First-principles data

Formula	Space group	Method	Static dielectric constant used in AMSET	Polar phonon effective energy ħω_eff [meV]
tetragonal Mg2CdZnSe4	I-42m	phonons at Γ and the response to a field (r²SCAN+rVV10)	8.0	32